First-principles data

indium aluminum phosphide (InAlP2), slab model of the (11-20) surface, ≈8-Å-thick layer, film plane {110} in the underlying cubic frame
functional: DFT-r2SCAN
electron affinity (EA): 3.99 eV

zirconium sulfide (Zr2S3) (space group C2/m, No. 12)
functional: DFT-r2SCAN
E_f: -1.87 eV per atom

Cs3Co4O8 (space group P1)
functional: r²SCAN+U
atomic volume: 18.6 Å^3/atom

bismuth gallium sulfide (BiGaS3) (space group R3c, No. 161), at a pressure of 0.5 GPa
functional: DFT-PBEsol
atomic volume: 21.7 Å^3/atom

BaFe2O4 (barium monoferrite) (space group Cmc2_1, No. 36)
functional: DFT-HSE06
E_g^HSE06: 4.65 eV

Ba-Hg compound Ba3Hg2 (space group P4/mbm, No. 127)
functional: DFT-r2SCAN
mass per unit volume: 6.45 g/cm^3
E_hull (compound itself excluded from the hull): 49 meV atom⁻¹
cohesive energy E_c: 1.86 eV per atom
density of states at the Fermi level: 1.38 per eV per atom

Ta-Ru-Al compound TaRu2Al (space group P4/mmm, No. 123)
functional: DFT-r2SCAN
density of electronic states g(E) within roughly 0.2 eV on either side of the Fermi level: 0.194 states/eV per atom
average Fermi velocity: 4.874 10⁵ m/s
G_H: 133.9 GPa
modulus of elasticity (Hill average): 339.8 GPa
elastic modulus C11: 433.9 GPa
elastic modulus C12: 151.3 GPa

aluminum scandium indium nitride (Al2ScInN4) (space group P4mm, No. 99)
functional: DFT-r2SCAN
remark: doubtful
CBM effective mass: 0.33 m_e